DFT results

When monoclinic TaFe6Al5 (P2/m) is calculated with r²SCAN, the Vzz(Ta) is -4.57 ×10²¹ V/m², the η of the EFG at Ta is 0.59, the abs(CQ) for Ta is 350 MHz and the highest Ta NQR frequency is 72.3 MHz. We ran r²SCAN on monoclinic Ca2Ni2Al3 (C2/m) and found that its Vzz(Ca) is -3.88 ×10²¹ V/m², its η of the EFG at Ca is 0.52, its abs(CQ) for Ca is 3.83 MHz, its highest Ca NQR frequency is 0.797 MHz, its Vzz(Ni) is -3.28 ×10²¹ V/m² and its η of the EFG at Ni is 0.96. We ran r2SCAN+rVV10 on TlCu2ICl2 (P21/m) and found that its Vzz(I) is 31.6 ×10²¹ V/m², its η of the EFG at I is 0.28, its abs(CQ) for I is 525 MHz and its highest I NQR frequency is 155 MHz. When monoclinic Ag5In2F12 (C2/m) is calculated with r²SCAN, the Vzz(In) is 10.1 ×10²¹ V/m², the η of the EFG at In is 0.61, the abs(CQ) for In is 188 MHz and the highest In NQR frequency is 30.4 MHz. When trigonal LaCoRuO6 (P312) is calculated with r2SCAN+U, the Vzz(La) is -5.65 ×10²¹ V/m², the η of the EFG at La is 0.00, the abs(CQ) for La is 28.1 MHz, the highest La NQR frequency is 6.03 MHz, the Vzz(Co) is 0.10 ×10²¹ V/m² and the η of the EFG at Co is 0.00. When monoclinic ScZr4Zn (C2/c) is calculated with r²SCAN, the Vzz(Sc) is -3.47 ×10²¹ V/m², the η of the EFG at Sc is 0.59, the abs(CQ) for Sc is 18.5 MHz, the highest Sc NQR frequency is 3.81 MHz, the Vzz(Zn) is -4.64 ×10²¹ V/m² and the η of the EFG at Zn is 0.83. We ran r2SCAN+U on monoclinic K4Np3MoO12 (C2/m) and found that its Vzz(Mo) is 1.40 ×10²¹ V/m², its η of the EFG at Mo is 0.70, its abs(CQ) for Mo is 0.744 MHz and its highest Mo NQR frequency is 0.207 MHz. When RbNaRuO4 (P21/m) is calculated with r²SCAN, the Vzz(Rb) is -4.29 ×10²¹ V/m², the η of the EFG at Rb is 0.20, the abs(CQ) for Rb is 13.8 MHz, the highest Rb NQR frequency is 6.97 MHz, the Vzz(Na) is 0.52 ×10²¹ V/m² and the η of the EFG at Na is 0.85. When orthorhombic RuSb2Te (Immm) is calculated with r2SCAN+rVV10, the Vzz(Ru) is 8.52 ×10²¹ V/m², the η of the EFG at Ru is 0.32, the abs(CQ) for Ru is 94.7 MHz, the highest Ru NQR frequency is 27.9 MHz, the Vzz(Te) is -26.1 ×10²¹ V/m² and the η of the EFG at Te is 0.74. We ran r²SCAN on hexagonal Zr3RhIrAuZn3 (P-6) and found that its Vzz(Zr) is 4.75 ×10²¹ V/m², its η of the EFG at Zr is 0.49, its abs(CQ) for Zr is 20.2 MHz, its highest Zr NQR frequency is 5.82 MHz, its Vzz(Rh) is 13.0 ×10²¹ V/m² and its η of the EFG at Rh is 0.00. We ran r2SCAN+U on orthorhombic MgNiSnO4 (Imma) and found that its Vzz(Mg) is -0.34 ×10²¹ V/m², its η of the EFG at Mg is 0.49, its abs(CQ) for Mg is 1.64 MHz, its highest Mg NQR frequency is 0.472 MHz, its Vzz(Ni) is 2.61 ×10²¹ V/m² and its η of the EFG at Ni is 0.15. When orthorhombic C7H6N2O2S (Pna2_1) is calculated with r2SCAN+rVV10, the Vzz(S) is 18.5 ×10²¹ V/m², the η of the EFG at S is 0.78, the abs(CQ) for S is 31.0 MHz and the highest S NQR frequency is 17.0 MHz. We ran r²SCAN on CaScB12 (P4/mmm) and found that its Vzz(Ca) is 0.08 ×10²¹ V/m², its η of the EFG at Ca is 0.00, its abs(CQ) for Ca is 0.075 MHz, its highest Ca NQR frequency is 0.016 MHz, its Vzz(Sc) is 0.05 ×10²¹ V/m² and its η of the EFG at Sc is 0.00. When orthorhombic YNbC2 (Pnma) is calculated with r²SCAN, the Vzz(Y) is 2.27 ×10²¹ V/m², the η of the EFG at Y is 0.76, the Vzz(Nb) is 7.27 ×10²¹ V/m², the η of the EFG at Nb is 0.64, the abs(CQ) for Nb is 56.3 MHz and the highest Nb NQR frequency is 9.06 MHz. When Tl3PO4 (P63) is calculated with r²SCAN, the Vzz(Tl) is -14.5 ×10²¹ V/m², the η of the EFG at Tl is 0.11, the Vzz(P) is 0.93 ×10²¹ V/m² and the η of the EFG at P is 0.00. We ran r²SCAN on orthorhombic Cr2FeIr (Immm) and found that its Vzz(Cr) is -1.59 ×10²¹ V/m², its η of the EFG at Cr is 0.88, its abs(CQ) for Cr is 5.78 MHz, its highest Cr NQR frequency is 3.25 MHz, its Vzz(Fe) is -2.53 ×10²¹ V/m² and its η of the EFG at Fe is 0.68.